We ran DFT-PBE on Zr4TaGa2C3 in R3m and found that its modulus of rigidity (G) is 103 GPa and its Young's modulus is 252 GPa.

Experiment gives Al2BeO4 (Pnma) a shear modulus of 158.58 GPa (olivine, 298 K, Hill average from single-crystal constants, ultrasonic pulse) and a Young's modulus of 446 GPa. When chrysoberyl (Al2BeO4) is calculated with DFT-r2SCAN, the modulus of rigidity (G) is 164 GPa and the Young's modulus is 399 GPa.

When HfIr7ReSc in Amm2 is calculated with DFT-r2SCAN, the modulus of rigidity (G) is 151 GPa and the Young's modulus is 386 GPa.

We ran DFT-r2SCAN on ScNiSi in P-62m and found that its modulus of rigidity (G) is 87 GPa and its Young's modulus is 218 GPa.

We ran r2SCAN+rVV10 on Gd2NiSiI in P63mc and found that its modulus of rigidity (G) is 41.9 GPa and its Young's modulus is 104 GPa.

We ran DFT-r2SCAN on Eu2O4Si in C2/m and found that its modulus of rigidity (G) is 38 GPa and its Young's modulus is 102 GPa.

We ran DFT-PBE on CrH2Mn2Re in C2/m and found that its modulus of rigidity (G) is 159 GPa and its Young's modulus is 395 GPa.

We ran r2SCAN+rVV10 on CuIn5S4Se4 in F-43m and found that its modulus of rigidity (G) is 25 GPa and its Young's modulus is 67 GPa.

We ran DFT-PBE on Ga3Hf5 in P6_3/mcm and found that its modulus of rigidity (G) is 63 GPa and its Young's modulus is 162 GPa.

When Hg2CmF7 in Aem2 is calculated with DFT-r2SCAN, the modulus of rigidity (G) is 22 GPa and the Young's modulus is 61 GPa.

When AlBe4Co in F-43m is calculated with DFT-r2SCAN, the modulus of rigidity (G) is 176 GPa and the Young's modulus is 386 GPa.

When U2AsN2 in P-3m1 is calculated with DFT-r2SCAN, the modulus of rigidity (G) is 78 GPa and the Young's modulus is 197 GPa.